According to r²SCAN, W2Mo in P-3m1 has a field gradient Vzz (W) of -0.82 ×10²¹ V/m², a field gradient's asymmetry (W) of 0.00, a field gradient Vzz (Mo) of 0.79 ×10²¹ V/m², a field gradient's asymmetry (Mo) of 0.00, a quadrupole coupling size (Mo) of 0.419 MHz and a highest NQR line (Mo) of 0.126 MHz.

According to r²SCAN+rVV10, Na2AgBi in Cmcm, no. 63 has a field gradient Vzz (Bi) of 23.9 ×10²¹ V/m², a field gradient's asymmetry (Bi) of 0.94, a quadrupole coupling size (Bi) of 243 MHz and a highest NQR line (Bi) of 37.5 MHz.

According to r²SCAN, PdAg2Au3 in Fddd, no. 70 has a field gradient Vzz (Pd) of -1.21 ×10²¹ V/m², a field gradient's asymmetry (Pd) of 0.97, a quadrupole coupling size (Pd) of 19.3 MHz, a highest NQR line (Pd) of 5.14 MHz, a field gradient Vzz (Ag) of 1.00 ×10²¹ V/m² and a field gradient's asymmetry (Ag) of 0.34.

According to r²SCAN, ordered Cd0.8Zn0.2O in I4, no. 79 has a field gradient Vzz (Cd) of 4.70 ×10²¹ V/m², a field gradient's asymmetry (Cd) of 0.96, a field gradient Vzz (Zn) of 3.32 ×10²¹ V/m², a field gradient's asymmetry (Zn) of 0.00, a quadrupole coupling size (Zn) of 9.78 MHz and a highest NQR line (Zn) of 2.94 MHz.

At the r²SCAN+rVV10 level, InCrSe3 in P21/m, no. 11 shows a field gradient Vzz (In) of 19.1 ×10²¹ V/m², a field gradient's asymmetry (In) of 0.37, a quadrupole coupling size (In) of 357 MHz, a highest NQR line (In) of 58.9 MHz, a field gradient Vzz (Cr) of 0.56 ×10²¹ V/m² and a field gradient's asymmetry (Cr) of 0.79.

According to r²SCAN+U, Ag3FeCl2F6 in C2/m has a field gradient Vzz (Fe) of -6.69 ×10²¹ V/m², a field gradient's asymmetry (Fe) of 0.30, a field gradient Vzz (Cl) of -16.5 ×10²¹ V/m², a field gradient's asymmetry (Cl) of 0.67, a quadrupole coupling size (Cl) of 32.5 MHz and a highest NQR line (Cl) of 17.4 MHz.

According to r²SCAN, Ba2Ir2Sn2N in C2/m, no. 12 has a field gradient Vzz (N) of -1.82 ×10²¹ V/m², a field gradient's asymmetry (N) of 0.11, a quadrupole coupling size (N) of 0.900 MHz and a highest NQR line (N) of 0.700 MHz.

At the r²SCAN+rVV10 level, K2NpSnS4 in P2/m shows a field gradient Vzz (Sn) of 1.50 ×10²¹ V/m² and a field gradient's asymmetry (Sn) of 0.31.

At the r²SCAN level, CsNa3Li12Ge4O16 in I4/m shows a field gradient Vzz (Cs) of -1.60 ×10²¹ V/m², a field gradient's asymmetry (Cs) of 0.00, a quadrupole coupling size (Cs) of 0.132 MHz, a highest NQR line (Cs) of 0.028 MHz, a field gradient Vzz (Ge) of 3.55 ×10²¹ V/m² and a field gradient's asymmetry (Ge) of 0.03.

At the r²SCAN level, Rb2Cu2ThS4 in C2/m, no. 12 shows a field gradient Vzz (Rb) of -3.18 ×10²¹ V/m², a field gradient's asymmetry (Rb) of 0.20, a quadrupole coupling size (Rb) of 10.3 MHz, a highest NQR line (Rb) of 5.17 MHz, a field gradient Vzz (Cu) of -1.13 ×10²¹ V/m² and a field gradient's asymmetry (Cu) of 0.78.

At the r²SCAN level, SrNb2O6 in P63/mcm, no. 193 shows a field gradient Vzz (Sr) of -3.09 ×10²¹ V/m², a field gradient's asymmetry (Sr) of 0.00, a quadrupole coupling size (Sr) of 22.8 MHz, a highest NQR line (Sr) of 3.80 MHz, a field gradient Vzz (Nb) of 0.37 ×10²¹ V/m² and a field gradient's asymmetry (Nb) of 0.00.

At the r²SCAN level, YScO2Te in P21/m shows a field gradient Vzz (Y) of 4.78 ×10²¹ V/m², a field gradient's asymmetry (Y) of 0.72, a field gradient Vzz (Sc) of 3.99 ×10²¹ V/m², a field gradient's asymmetry (Sc) of 0.75, a quadrupole coupling size (Sc) of 21.2 MHz and a highest NQR line (Sc) of 4.28 MHz.

At the r²SCAN level, Ni3Pd2Pt3 in C2/m, no. 12 shows a field gradient Vzz (Pd) of 0.90 ×10²¹ V/m², a field gradient's asymmetry (Pd) of 0.49, a quadrupole coupling size (Pd) of 14.4 MHz and a highest NQR line (Pd) of 4.15 MHz.

According to r²SCAN, Sr3Zn2 in P4/mbm, no. 127 has a field gradient Vzz (Zn) of 1.59 ×10²¹ V/m², a field gradient's asymmetry (Zn) of 0.23, a quadrupole coupling size (Zn) of 4.70 MHz and a highest NQR line (Zn) of 1.40 MHz.

At the r²SCAN level, La2PdPt4As3 in P-4m2, no. 115 shows a field gradient Vzz (La) of 1.23 ×10²¹ V/m², a field gradient's asymmetry (La) of 0.16, a quadrupole coupling size (La) of 6.12 MHz and a highest NQR line (La) of 1.31 MHz.

According to r²SCAN, Co2Ni9Ga in P4/mmm, no. 123 has a field gradient Vzz (Co) of -5.08 ×10²¹ V/m², a field gradient's asymmetry (Co) of 0.00, a quadrupole coupling size (Co) of 51.6 MHz, a highest NQR line (Co) of 11.1 MHz, a field gradient Vzz (Ga) of -0.13 ×10²¹ V/m² and a field gradient's asymmetry (Ga) of 0.00.

According to r²SCAN, ScPt6Cu in P4/mmm, no. 123 has a field gradient Vzz (Sc) of -0.56 ×10²¹ V/m², a field gradient's asymmetry (Sc) of 0.00, a quadrupole coupling size (Sc) of 2.97 MHz, a highest NQR line (Sc) of 0.636 MHz, a field gradient Vzz (Cu) of 0.63 ×10²¹ V/m² and a field gradient's asymmetry (Cu) of 0.00.

According to r²SCAN, Ba3Al2Sn4 in C2/m has a field gradient Vzz (Al) of 1.15 ×10²¹ V/m², a field gradient's asymmetry (Al) of 0.92, a quadrupole coupling size (Al) of 4.09 MHz and a highest NQR line (Al) of 1.10 MHz.

According to r²SCAN, LaNb7O12 in P21/c, no. 14 has a field gradient Vzz (La) of -9.52 ×10²¹ V/m², a field gradient's asymmetry (La) of 0.15, a quadrupole coupling size (La) of 47.4 MHz and a highest NQR line (La) of 10.1 MHz.

According to r²SCAN, W6AlGe in Pm-3, no. 200 has a field gradient Vzz (W) of 9.14 ×10²¹ V/m², a field gradient's asymmetry (W) of 0.21, a field gradient Vzz (Al) of 0.00 ×10²¹ V/m² and a field gradient Vzz (Ge) of 0.00 ×10²¹ V/m².

At the r²SCAN level, Y2Pt3GaSn4 in P-4m2 shows a field gradient Vzz (Y) of 4.69 ×10²¹ V/m², a field gradient's asymmetry (Y) of 0.04, a field gradient Vzz (Ga) of -5.56 ×10²¹ V/m², a field gradient's asymmetry (Ga) of 0.00, a quadrupole coupling size (Ga) of 23.0 MHz and a highest NQR line (Ga) of 11.5 MHz.

At the r²SCAN level, Sr2PdZn2P3 in P63/mmc, no. 194 shows a field gradient Vzz (Sr) of -2.40 ×10²¹ V/m², a field gradient's asymmetry (Sr) of 0.00, a quadrupole coupling size (Sr) of 17.7 MHz, a highest NQR line (Sr) of 2.95 MHz, a field gradient Vzz (Zn) of 0.70 ×10²¹ V/m² and a field gradient's asymmetry (Zn) of 0.00.

At the r²SCAN level, Mg5In2Sn in Immm, no. 71 shows a field gradient Vzz (Sn) of 8.56 ×10²¹ V/m² and a field gradient's asymmetry (Sn) of 0.09.

At the r²SCAN level, BaCuCrS3 in P21/m shows a field gradient Vzz (Ba) of -7.63 ×10²¹ V/m², a field gradient's asymmetry (Ba) of 0.25, a quadrupole coupling size (Ba) of 43.5 MHz, a highest NQR line (Ba) of 22.0 MHz, a field gradient Vzz (Cu) of -0.95 ×10²¹ V/m² and a field gradient's asymmetry (Cu) of 0.08.

At the r²SCAN level, Mg3NiAg2 in P4/mmm, no. 123 shows a field gradient Vzz (Ni) of -1.24 ×10²¹ V/m², a field gradient's asymmetry (Ni) of 0.00, a quadrupole coupling size (Ni) of 4.87 MHz and a highest NQR line (Ni) of 2.44 MHz.

According to r²SCAN, SrGe2F6 in C2/c, no. 15 has a field gradient Vzz (Sr) of -4.65 ×10²¹ V/m², a field gradient's asymmetry (Sr) of 0.38, a quadrupole coupling size (Sr) of 34.3 MHz, a highest NQR line (Sr) of 5.65 MHz, a field gradient Vzz (Ge) of -18.6 ×10²¹ V/m² and a field gradient's asymmetry (Ge) of 0.30.

At the r²SCAN level, Co3FeN4 in I-42m, no. 121 shows a field gradient Vzz (Fe) of -0.98 ×10²¹ V/m², a field gradient's asymmetry (Fe) of 0.00, a field gradient Vzz (N) of -0.56 ×10²¹ V/m², a field gradient's asymmetry (N) of 0.11, a quadrupole coupling size (N) of 0.275 MHz and a highest NQR line (N) of 0.214 MHz.

At the r²SCAN level, Zr2Cr4Ga3N3 in C2/c shows a field gradient Vzz (Zr) of -2.92 ×10²¹ V/m², a field gradient's asymmetry (Zr) of 0.12, a quadrupole coupling size (Zr) of 12.4 MHz and a highest NQR line (Zr) of 3.72 MHz.

At the r²SCAN level, PbTiSiO5 in C2/c, no. 15 shows a field gradient Vzz (Pb) of 22.1 ×10²¹ V/m², a field gradient's asymmetry (Pb) of 0.88, a field gradient Vzz (Ti) of -9.06 ×10²¹ V/m², a field gradient's asymmetry (Ti) of 0.41, a quadrupole coupling size (Ti) of 54.1 MHz and a highest NQR line (Ti) of 11.4 MHz.

According to r²SCAN, Y3Rh2In4 in P-6 has a field gradient Vzz (Y) of 1.86 ×10²¹ V/m² and a field gradient's asymmetry (Y) of 0.66.

According to r²SCAN+rVV10, Na2GeBr4 in Pbam, no. 55 has a field gradient Vzz (Na) of 0.45 ×10²¹ V/m², a field gradient's asymmetry (Na) of 0.70, a quadrupole coupling size (Na) of 1.13 MHz, a highest NQR line (Na) of 0.612 MHz, a field gradient Vzz (Ge) of -1.79 ×10²¹ V/m² and a field gradient's asymmetry (Ge) of 0.40.

According to r²SCAN, PbPdTeO6 in P-31c, no. 163 has a field gradient Vzz (Pb) of -14.2 ×10²¹ V/m², a field gradient's asymmetry (Pb) of 0.00, a field gradient Vzz (Te) of 5.54 ×10²¹ V/m², a field gradient's asymmetry (Te) of 0.00, a field gradient Vzz (O) of -13.5 ×10²¹ V/m² and a field gradient's asymmetry (O) of 0.43.